DFT-r2SCAN gives the Ba-Hg-In compound Ba4HgIn (space group P4/mmm) a mean atomic volume of 47.2 Å3/atom.

r2SCAN+rVV10 gives gold aluminum titanium sulfide (AuAl2TiS5) (space group Pc) a mean atomic volume of 19.3 Å3/atom.

DFT-r2SCAN gives BaCu7Zn5 (space group Imm2) an unscreened Drude plasma energy of 5.03 eV, a minimum unscreened ħω_p over polarizations of 4.93 eV, a lowest-energy plasmon of 11.06 eV, a Q_LSP (−ε′/ε″) at 633 nm of 1.2, a solar absorptivity of the opaque material of 27 % and a T_lum (film thickness 10 nm) of 32 %.

DFT-r2SCAN predicts that Ca2CuZn2P3 (space group P63/mmc) has a CBM effective mass of 0.54 m₀.

r2SCAN + SOC gives electron transport in CsCa(CO3)F (space group P-62m) a peak τ-scaled power factor σS²/τ at 300 K of 3.1 ×10¹⁰ W/(m K² s), a peak τ-scaled power factor σS²/τ at 600 K of 8.2 ×10¹⁰ W/(m K² s) and a peak τ-scaled power factor σS²/τ at 900 K of 13 ×10¹⁰ W/(m K² s).

r2SCAN+rVV10 with HSE06 band edges gives the zinc-blende AlSb(100)/PbFCl-type BaHCl(001) interface a VBM of AlSb relative to BaHCl of 2.46 eV and a CBM of AlSb relative to BaHCl of -0.42 eV.

DFT-r2SCAN gives LaScP2O2N4 (space group C2/c) a Debye sound velocity of 4.99 km/s, a longitudinal sound velocity along the fastest direction of 9.26 km/s, a lowest elastic wave velocity along any direction of 3.83 km/s, a longitudinal acoustic impedance of the polycrystalline aggregate of 37.0 MRayl and a Cahill minimum thermal conductivity κ_min at 300 K of 1.38 W/m-K.

r2SCAN+U predicts that MgFe2(PO4)2 (space group C2/c) has a Fe 3d orbital occupancy per atom of 6.2, an occupied Fe 3d band centre relative to the VBM of -3.47 eV, a P 3p orbital occupancy per atom of 1.0, an occupied P 3p band centre relative to the VBM of -6.65 eV, an O 2p orbital occupancy per atom of 5.1 and an occupied O 2p band centre relative to the VBM of -4.48 eV.

DFT-r2SCAN predicts that a (10-11)-oriented surface of Zr-Nb compound ZrNb8 (space group R-3) has a surface formation energy of 2.27 J/m^2.

LAK gives delafossite CuInO2 (space group R-3m) an enthalpy of formation of -1.48 eV/atom.

r2SCAN+rVV10 gives Ac4O5S (space group P-3m1) a total magnetic moment per atom of 0.00 μ_B/atom.

DFT-HSE06 gives interstitial Cs in CsOH·3H2O (space group P21/c) an ε(0/+1) − Ev of 6.39 eV and a donor ionization energy (0/+1) of 0.12 eV.

r2SCAN shifted to the HSE06 gap gives Na2CoS2 (space group Ibam) a refractive index for 589 nm light polarised parallel to the a-axis of 2.07, a refractive index nb at 589 nm of 2.02 and a refractive index along the c axis at 589 nm of 2.27.

DFT-r2SCAN gives RhSbF6 (space group Fm-3m) an energy above the convex hull of 118 meV per atom, a cohesive energy of the solid of 3.69 eV/atom, a density ρ of 3.96 g cm⁻³ and a formation enthalpy with spin-orbit coupling of -2.032 eV/atom.

r2SCAN+rVV10 gives C12H17FN2O3 (space group P-1) a compression modulus of 13 GPa.

r2SCAN+rVV10 predicts that aluminum silicon titanium lanthanum oxide glass (Si/(Al+Si+Ti+La) = 0.25, Ti/(Al+Si+Ti+La) = 0.11, La/(Al+Si+Ti+La) = 0.06) (remark: a learned potential made the glass) has an electronic dielectric constant εel of 2.96 and a zero-frequency dielectric constant of 10.2.